Calculations on monoclinic K3USn2Te6 (potassium uranium tin telluride) in C2/m with r2SCAN+rVV10 yield an electron effective mass m* of 4.20 m_e.

Calculations on orthorhombic PdP2S6 in Pmna with r2SCAN meta-GGA yield an electron effective mass m* of 1.28 m_e.

Calculations on monoclinic Cs3RbAu2As2 (cesium rubidium gold arsenide) in Pm with r2SCAN+rVV10 yield an electron effective mass m* of 0.40 m_e.

With r2SCAN meta-GGA, we obtain for trigonal MgPdF6 (magnesium palladium fluoride) in P-31c an electron effective mass m* of 3.70 m_e.